Compound	Space group	Method	Theoretical direct band gap [eV]
MgGaCrO$_4$	P4$_1$22	r2SCAN+U	3.53